First-principles data

* Sc<sub>2</sub>Pd<sub>3</sub>Sn<sub>2</sub> (R3m): DFT (r2SCAN) enthalpy of formation -0.9 eV per atom
* ZrIr<sub>2</sub>Pt (P4/mmm): DFT (r2SCAN) lowest optical phonon frequency at Γ (imaginary shown as negative) 128.7 1/cm, ab-plane electron-phonon resistivity at room temperature 8.400 μΩ-cm, phonon-induced electrical resistivity in the c direction at room temperature 8.984 μΩ-cm, electron-phonon coupling strength λ 0.241, electronic mean free path at room temperature 15.37 nm
* LiAlP<sub>2</sub>S<sub>6</sub> (C2/c): r2SCAN+rVV10 absolute value of the nuclear quadrupole coupling constant of aluminum 0.575 MHz, highest Al NQR frequency 0.164 MHz, zz component of the P electric-field-gradient tensor in its principal axis system -0.58 ×10²¹ V/m², (V<sub>xx</sub> − V<sub>yy</sub>)/V<sub>zz</sub> at the P site 0.35
* Cs3AuGe4 (Pmmn): DFT (r2SCAN) electron DOS effective mass 1.2 m₀, N<sub>c</sub> at room temperature 3.3e+19 cm^-3, energy offset of the second conduction band from the first 0.00 eV, m<sub>h</sub>* 0.53 m₀, m<sub>dh</sub>* 3.6 m₀, hole effective density of states (Nv) at room temperature 1.7e+20 cm^-3